rhombohedral SrLaTeSe [R3m], neutral tellurium monovacancy (V<sub>Te</sub>), 28-atom simulation cell by HSE06 -> average DOS within approximately ±0.4 eV of the Fermi level 0.410 states/eV per atom
Ge3Si2C [P3m1] by HSEsol -> average DOS within approximately ±0.4 eV of the Fermi level 0.076 states/eV per atom
monoclinic Nb<sub>3</sub>Te<sub>5</sub>Se [Cm] by rVV10 -> average DOS within approximately ±0.4 eV of the Fermi level 0.818 states/eV per atom, NbSe<sub>2</sub>–NbTe<sub>2</sub> mixing energy (R3m endmembers as reference) 5.914 meV atom⁻¹
tetragonal CaCuBi [P4/nmm], antimony substitutional on bismuth (Sb<sub>Bi</sub>), 1 out of 8 by HSEsol -> average DOS within approximately ±0.4 eV of the Fermi level 0.073 states/eV per atom
tetragonal Ta<sub>8</sub>Ni<sub>3</sub>Pt [P422] by HSE06 -> average DOS within approximately ±0.4 eV of the Fermi level 0.640 states/eV per atom
cubic HfScIr<sub>2</sub> [Fm-3m] by WC -> average DOS within approximately ±0.4 eV of the Fermi level 0.705 states/eV per atom
orthorhombic Ru2CeCP [Cmcm] by PBEsol -> average DOS within approximately ±0.4 eV of the Fermi level 1.557 states/eV per atom
1T-VSeS, 1/1 SL by rev-vdW-DF2 -> average DOS within approximately ±0.4 eV of the Fermi level 0.674 states/eV per atom
alpha-Sn [Fd-3m], niobium on a lattice site (Nb<sub>Sn</sub>), with 12.5% niobium by HSE06 -> average DOS within approximately ±0.4 eV of the Fermi level 0.492 states/eV per atom
rhombohedral SrNiAu<sub>2</sub> [R3m] by vdW-DF (remark: doubtful: the average over energy may be far from the value at the Fermi level itself, and can even change the other way) -> average DOS within approximately ±0.4 eV of the Fermi level 0.611 states/eV per atom
hexagonal Ti<sub>2</sub>MoAlC<sub>2</sub> [P6<sub>3</sub>mc], neutral aluminum monovacancy (V<sub>Al</sub>), 48-atom simulation cell by HSE06 -> average DOS within approximately ±0.4 eV of the Fermi level 0.328 states/eV per atom
orthorhombic ordered Sr<sub>2</sub>Zn<sub>0.5</sub>Cd<sub>0.5</sub> [Cmmm] by r²SCAN -> average DOS within approximately ±0.4 eV of the Fermi level 0.852 states/eV per atom, maximum zone-centre phonon frequency ω<sub>max</sub> of the modelled cell 120.0 1/cm